Simulation summary

r2SCAN+rVV10 predicts that melt-quenched amorphous 55SiO2·25Na2O·11CaO·8MgO·1Al2O3 (remark: a learned potential made the glass; the cells have voids) has an average Born effective charge of Al of 2.61 e, an average Born effective charge of Ca of 2.25 e, an average Born effective charge of Mg of 1.90 e, an average Born effective charge of Na of 1.06 e, an average Born effective charge of O of -1.64 e and an average Born effective charge of Si of 2.89 e.
r2SCAN+rVV10 predicts that amorphous Hf60Zr28Si12 oxide (remark: a learned potential made the glass) has an average Born effective charge of Hf of 5.01 e, an average Born effective charge of O of -2.43 e, an average Born effective charge of Si of 3.66 e and an average Born effective charge of Zr of 5.10 e.
r2SCAN+rVV10 gives amorphous Ta57Ti43 oxide (remark: a learned potential made the glass) an average Born effective charge of O of -2.59 e, an average Born effective charge of Ta of 6.38 e and an average Born effective charge of Ti of 5.15 e.
r2SCAN+rVV10 predicts that melt-quenched amorphous HfO2–SiO2 (69 mol% HfO2, 31 mol% SiO2) (remark: a learned potential made the glass) has an average Born effective charge of Hf of 4.82 e, an average Born effective charge of O of -2.21 e and an average Born effective charge of Si of 3.52 e.
r2SCAN+rVV10 predicts that melt-quenched amorphous ZrO2–BaO (62 mol% ZrO2, 38 mol% BaO) (remark: a learned potential made the glass) has an average Born effective charge of Ba of 2.76 e, an average Born effective charge of O of -2.45 e and an average Born effective charge of Zr of 4.69 e.
r2SCAN+rVV10 predicts that melt-quenched amorphous Si46N34C20 (ρ = 2.993 g/cm³) (remark: a learned potential made the glass) has an average Born effective charge of C of -2.42 e, an average Born effective charge of N of -2.75 e and an average Born effective charge of Si of 3.08 e.
r2SCAN+rVV10 predicts that melt-quenched amorphous ZrO2–HfO2–Y2O3 (73.9 mol% ZrO2, 17.4 mol% HfO2, 8.7 mol% Y2O3) (remark: a learned potential made the glass) has an average Born effective charge of Hf of 4.99 e, an average Born effective charge of O of -2.55 e, an average Born effective charge of Y of 3.99 e and an average Born effective charge of Zr of 5.10 e.
r2SCAN+rVV10 gives amorphous In7Se69Te24 (remark: a learned potential made the glass) an average Born effective charge of In of 3.28 e, an average Born effective charge of Se of -0.75 e and an average Born effective charge of Te of 1.26 e.